NaMn2AuAs2 (I4mm) | r2SCAN+rVV10 | cell volume: 267.8 Å³ | number of atoms in the cell: 12
Mn<sub>2</sub>CoAl<sub>2</sub>B<sub>2</sub> (Cmmm, No. 65) | r²SCAN | cell volume V (Z = 2): 141.8 Å³
NiRh<sub>8</sub> (I4/mmm, No. 139) | r²SCAN | unit cell volume: 241.6 Å³ | number of formula units Z: 2
Cd<sub>2</sub>Zn<sub>6</sub>SeS<sub>5</sub>Te<sub>2</sub> (Cmm2, No. 35) | Stillinger-Weber (force field) | volume of the unit cell: 756.7 Å³ | number of atoms in the cell: 32 | volume per atom: 23.65 Å³
NaCaP (F-43m) | GGA-PBEsol | unit cell volume: 302.3 Å³ | number of formula units Z: 4 | volume per atom: 25.19 Å³
LaYInZn (F-43m, No. 216) | GGA-PBEsol | unit cell volume: 414.1 Å³ | number of formula units Z: 4
vacancy-ordered double perovskite Rb<sub>2</sub>TiBr<sub>6</sub> | GGA-PBE | unit-cell volume: 1259 Å³ | number of formula units Z: 4
Li<sub>3</sub>Pt<sub>2</sub>Bi<sub>2</sub> (I-42d, No. 122) | r²SCAN | unit-cell volume: 521.6 Å³ | number of atoms in the cell: 28
ScPt5Si (P4/mmm) | r²SCAN | conventional cell volume (Z = 1): 109.5 Å³
Tl4AgInH8 (Cmmm) | GGA-PBE | unit cell volume (Z = 2): 537.6 Å³
Cd<sub>6</sub>SnO<sub>8</sub> (Fm-3m, No. 225) | HSE | cell volume V: 822.6 Å³ | number of atoms in the cell: 60
K<sub>3</sub>NaTe<sub>2</sub>O<sub>6</sub> (P-3, No. 147) | SCAN | unit cell volume: 217.1 Å³ | number of atoms in the cell: 12
Re<sub>2</sub>MoO<sub>9</sub> (P4/mmm, No. 123) | GGA-PBE | unit cell volume (12 atoms): 162.7 Å³
Pd4Ag3AuZn2 (Amm2) | SG4 | volume of the conventional unit cell (20 atoms): 301.1 Å³
SnSTe (R-3m) | r2SCAN+rVV10 | unit cell volume (hexagonal axes): 493.5 Å³ | number of formula units Z: 6 | volume per atom: 27.42 Å³
C<sub>12</sub>Cl<sub>8</sub>N<sub>4</sub>S<sub>2</sub> (C2/m, No. 12) | r2SCAN+rVV10 | conventional cell volume: 851.1 Å³ | number of atoms in the cell: 52
Tl<sub>2</sub>MgSnTe<sub>4</sub> (I-42m, No. 121) | r2SCAN+rVV10 | unit cell volume (16 atoms): 521.6 Å³
Pb<sub>2</sub>ZnSe<sub>3</sub> (Cc, No. 9) | r²SCAN | unit cell volume (24 atoms): 711.8 Å³
Sc5C (R-3m) | r²SCAN | unit cell volume (hexagonal axes, Z = 3): 390.4 Å³
Sc<sub>4</sub>PdPt<sub>2</sub>Ga (R-3m, No. 166) | r2SCAN+SOC | conventional cell volume (hexagonal axes, 24 atoms): 430.9 Å³
wurtzite BeO (P6<sub>3</sub>mc, No. 186) | GGA-PBEsol | unit cell volume: 27.56 Å³ | number of formula units Z: 2
KAg<sub>3</sub>TiSe<sub>4</sub> (P-43m, No. 215) | PBEsol+SOC | conventional cell volume (9 atoms): 249.2 Å³ | volume per atom: 27.69 Å³
Al<sub>2</sub>InB<sub>2</sub>As<sub>5</sub> (Cm, No. 8) | r2SCANh | unit cell volume: 393.1 Å³ | number of atoms in the cell: 20
CoPdNi<sub>3</sub> (R3m, No. 160) | r²SCAN | cell volume (hexagonal axes): 174.1 Å³ | number of atoms in the cell: 15